Calculated properties

r2SCAN with HSE06 band edges gives F incorporated on the O sublattice (F_O) in As2GeO4 (No. 14) (site 4e at 0.17 0.7 0.52) (remark: further charges may be stable) a (+1/0) donor level above the valence band of 1.82 eV, a (+1/0) donor level below the conduction band of 2.16 eV, a (0/−1) acceptor level above the valence band of 2.44 eV and a (0/−1) acceptor level below the conduction band of 1.54 eV.
r2SCAN with HSE06 band edges predicts that Al incorporated on the Hf sublattice (Al_Hf) in HfO9Si3Sr (No. 188) (remark: further charges may be stable) has a (0/−1) acceptor level above the valence band of 1.85 eV and a (0/−1) acceptor level below the conduction band of 4.69 eV.
r2SCAN with HSE06 band edges gives O incorporated on the Sb sublattice (O_Sb) in orthorhombic zinc monoantimonide a (0/−1) acceptor level above the valence band of 0.00 eV, a (0/−1) acceptor level below the conduction band of 0.62 eV, a (−1/−2) double acceptor level above the valence band of 0.02 eV, a (−1/−2) double acceptor level below the conduction band of 0.60 eV, a (−2/−3) triple acceptor level above the valence band of 0.04 eV and a (−2/−3) triple acceptor level below the conduction band of 0.58 eV.
HSE06 gives Al on Be's site in BeSiP2 (I-42d) a (+1/0) donor level above the valence band of 1.83 eV and a (+1/0) donor level below the conduction band of 0.05 eV.
DD-RSH-CAM predicts that N vacancy in Mg2NF (I41/amd) (remark: further charges may be stable) has a (+3/+2) triple donor level above the valence band of 1.58 eV, a (+3/+2) triple donor level below the conduction band of 3.31 eV, a (+2/+1) double donor level above the valence band of 2.00 eV, a (+2/+1) double donor level below the conduction band of 2.88 eV, a (+1/0) donor level above the valence band of 4.84 eV and a (+1/0) donor level below the conduction band of 0.04 eV.
HSE06 predicts that a Li antisite on the Hg site (Li_Hg) in CsHgLiS2 (No. 67) has a (+1/−1) transition level above the valence band of 1.23 eV and a (+1/−1) transition level below the conduction band of 2.26 eV.
r2SCAN with HSE06 band edges gives an O vacancy defect (Vac_O) in Ba2O6SrW (No. 148) (remark: further charges may be stable) a (+2/+1) double donor level above the valence band of 3.52 eV and a (+2/+1) double donor level below the conduction band of 0.92 eV.
r2SCAN with HSE06 band edges predicts that F incorporated on the S sublattice (F_S) in AuCuIn2S4 (No. 42) (site 8d at 0.22 0 0.86) has a (+1/−1) transition level above the valence band of 1.53 eV and a (+1/−1) transition level below the conduction band of 0.22 eV.